Calculated properties

We ran vdW-DF3-opt1 on MoPd$_{3}$ in P6$_{3}$/mmc and found that its volume of the unit cell is 118.2 Å³, its number of formula units Z is 2 and its volume per atom is 14.78 Å³. When SbTe2Se3 in Pm is calculated with r²SCAN-L, the volume of the unit cell is 173.6 Å³ and the number of atoms in the cell is 6. We ran PET-OMAD-S (machine-learned potential) on Cd$_{6}$S$_{3}$SeTe$_{2}$ in P3m1 and found that its volume of the unit cell is 339.3 Å³ and its number of formula units Z is 1. When K$_{2}$Pd in I4/mmm is calculated with r²SCAN, the volume of the unit cell is 195.2 Å³, the number of formula units Z is 2 and the volume per atom is 32.53 Å³. We ran SevenNet-l3i5 (machine-learned potential) on VCrW in I4mm and found that its volume of the unit cell is 81.63 Å³ and its number of formula units Z is 2. We ran PBE+D3(BJ) on BiNbSe4 in P2/m and found that its volume of the unit cell (6 atoms) is 148.9 Å³ and its volume per atom is 24.82 Å³. We ran r²SCAN+rVV10 on Ba(O2)2 in Immm and found that its volume of the unit cell is 163.9 Å³, its number of formula units Z is 2 and its volume per atom is 16.39 Å³. When LuSi$_{2}$TaO$_{8}$ in I$\bar{4}$m2 is calculated with r²SCAN+D3(BJ)-ATM, the volume of the unit cell is 258.0 Å³ and the number of formula units Z is 2.